Sn<sub>3</sub>Si<sub>2</sub> [R3m] | MACE-MPA-0 (machine-learned potential) | unit cell volume (hexagonal axes) 863.1 Å³ | number of formula units Z 6
EuAl<sub>4</sub> [I4/mmm] | GGA-PBE | volume of the conventional unit cell (10 atoms) 211.0 Å³ | volume per atom 21.10 Å³
Hf<sub>3</sub>Zr<sub>2</sub>Ge<sub>3</sub> [P6<sub>3</sub>/mcm] | r2SCAN meta-GGA | volume of the unit cell (Z = 2) 309.0 Å³ | volume per atom 19.31 Å³
rutile ruthenium(IV) oxide | DFT-LDA | cell volume 60.48 Å³ | number of formula units Z 2
orthorhombic Cd₄SSeTe₂ [Pmmm, #47] | GGA-PBEsol | unit-cell volume 193.6 Å³ | number of formula units Z 1 | volume per atom 24.20 Å³
aluminium iodide [P2<sub>1</sub>/c] | r2SCAN+rVV10 | unit cell volume 654.7 Å³ | number of formula units Z 4
NiSn [Pm-3m] | LAK | cell volume V (2 atoms) 33.36 Å³
CuBiW2O8 [P1] | GGA-PBEsol | volume of the unit cell (Z = 1) 159.1 Å³ | volume per atom 13.26 Å³
InCuSb [F-43m] | OFR2 | unit cell volume 260.3 Å³ | number of atoms in the cell 12 | volume per atom 21.69 Å³
Cs<sub>5</sub>NaH<sub>4</sub>F<sub>2</sub> [Cmmm] | SevenNet-l3i5 (machine-learned potential) | unit cell volume 702.2 Å³ | number of formula units Z 2
Cu2WSe4 [I-42m] | vdW-DF-cx | unit cell volume (14 atoms) 322.4 Å³
HfZrPb<sub>4</sub> [P-1] | OFR2 | cell volume 294.8 Å³ | number of atoms in the cell 12
HfSnSe4 [P-3m1] | PBE+D3(BJ) | unit-cell volume 150.2 Å³ | number of formula units Z 1
ruthenium aluminide [P2<sub>1</sub>3] | GGA-PBEsol | unit-cell volume 109.8 Å³ | number of formula units Z 4
Cd<sub>2</sub>SeS [C2/m] | GGA-PBEsol | volume of the conventional unit cell (16 atoms) 336.6 Å³
orthorhombic SnGeTi₂O₈ [Pmmm, #47] | MACE-MPA-0 (machine-learned potential) | unit cell volume 131.5 Å³ | number of formula units Z 1 | volume per atom 10.96 Å³
NbSbO4 [Cc] | r2SCAN+U | unit cell volume 329.3 Å³ | number of formula units Z 4
W<sub>3</sub>Te<sub>4</sub>Se<sub>2</sub> [C2/c] | HSE06 hybrid DFT | cell volume 942.1 Å³ | number of atoms in the cell 36 | volume per atom 26.17 Å³
PbZn<sub>3</sub>S<sub>3</sub>Te [P3m1] | PET-MAD-S 1.6 (machine-learned potential) | cell volume 200.0 Å³ | number of atoms in the cell 8 | volume per atom 24.99 Å³
NaInTe2 [Ibam] | r2SCAN+rVV10 | volume of the conventional unit cell (Z = 4) 495.2 Å³ | volume per atom 30.95 Å³
La<sub>4</sub>O<sub>5</sub>F<sub>2</sub> [R-3m] | r2SCAN meta-GGA | unit cell volume (hexagonal axes) 532.0 Å³ | number of formula units Z 3
YbTe [Fm-3m] | r2SCAN+rVV10 | cell volume V (Z = 4) 241.4 Å³
mercury(I) chloride [Fdd2] | r2SCAN+rVV10 | unit cell volume (32 atoms) 849.9 Å³
CrCoPt<sub>6</sub> [P4mm] | GGA-PBEsol | unit-cell volume 113.8 Å³ | number of atoms in the cell 8
Co2Cu3NiAl6 [Pm] | GGA-PBEsol | volume of the unit cell (12 atoms) 145.4 Å³
alpha-zirconium | GGA-PBE | cell volume (2 atoms) 46.80 Å³ | volume per atom 23.40 Å³
LuFeSi [Pnma] | mBEEF | volume of the unit cell (Z = 4) 186.8 Å³
La<sub>2</sub>Mg<sub>4</sub>IrAg [Amm2] | r2SCAN meta-GGA | unit cell volume (Z = 2) 384.5 Å³
AuSn<sub>2</sub>In [P4/mmm] | GGA-PBEsol | conventional cell volume 92.90 Å³ | number of atoms in the cell 4 | volume per atom 23.23 Å³
Li<sub>2</sub>Al<sub>2</sub>Te<sub>3</sub>Se [C2] | SCAN | unit-cell volume 450.7 Å³ | number of atoms in the cell 16 | volume per atom 28.17 Å³
AuAgF<sub>6</sub> [P312] | r2SCAN meta-GGA | conventional cell volume 117.4 Å³ | number of formula units Z 1
YMnInSe<sub>3</sub> [P2<sub>1</sub>/m] | r2SCAN+rVV10 | unit cell volume 330.6 Å³ | number of formula units Z 2